Computed values

| crystal | symmetry | method | remark | magnetic moment [μB/formula unit] |
|---|---|---|---|---|
| Al$_{14}$Cu$_{3}$Se$_{24}$ | Cm, no. 8 | r2SCAN | - | 0.00 |
| Ga$_{7}$Dy$_{2}$Ge$_{5}$ | P1, no. 1 | r2SCAN | 4f moments left out | 0.00 |
| Zr$_{4}$NiS$_{8}$ | P2$_{1}$/m, no. 11 | r2SCAN | - | 0.00 |
| Ni$_{3}$Co$_{4}$Ir | P3m1, no. 156 | HSE06 | another spin order may be lower | 11.19 |
| Cu$_{3}$O$_{4}$ | C2/m, no. 12 | r2SCAN+rVV10 | - | 0.00 |
| Al$_{5}$Co$_{4}$Mn | P4/mmm, no. 123 | r2SCAN | - | 0.00 |
| Zr4Ru7As6 | Im-3m | PBE | - | 0.00 |
| cuprostibite (dicopper antimonide) | - | r2SCAN | - | 0.00 |
| Sn$_{3}$ZnYb$_{3}$Li$_{2}$ | P$\bar{6}$m2, no. 187 | r2SCAN | - | 0.00 |
| InCa$_{2}$N | Cmcm, no. 63 | LDA | - | 0.00 |
| AuNb$_{3}$Ti$_{3}$ | P$\bar{1}$, no. 2 | r2SCAN | - | 0.62 |
| PtRh$_{3}$Ba$_{2}$ | R$\bar{3}$m, no. 166 | r2SCAN+rVV10 | the magnetic order is undecided | 0.53 |
| Sn$_{2}$Hf$_{6}$B | P$\bar{6}$2m, no. 189 | r2SCAN | - | 0.00 |
| FeCu$_{2}$GeSe$_{4}$ | Pmn2$_{1}$, no. 31 | LDA | not the ground state | 3.93 |
| PtNi4Cu5 | P4/mmm | r2SCAN | another spin order may be lower | 1.42 |
| GeMo2N4 | Pnnm | r2SCAN | - | 0.00 |
| CdLi$_{2}$Te$_{2}$ | P3m1, no. 156 | r2SCAN+rVV10 | - | 0.00 |
| PtNO2F6 | Cmmm | LDA | - | 0.79 |
| W$_{3}$Ta$_{3}$Ge$_{2}$ | R32, no. 155 | r2SCAN | - | 0.00 |
| IrYO$_{4}$ | P2$_{1}$/c, no. 14 | r2SCAN+rVV10 | - | 0.00 |
| spinel cobalt chromite | - | vdW-DF3-opt2 | - | 0.00 |
| Tl-2212 (Tl-2212) | - | RPBE | - | 0.00 |
| Ni$_{6}$PdFe | P4/mmm, no. 123 | PBEsol | - | 6.65 |
| CrCuGeO$_{4}$ | P6$_{2}$22, no. 180 | PBE+U | another spin order may be lower | 3.00 |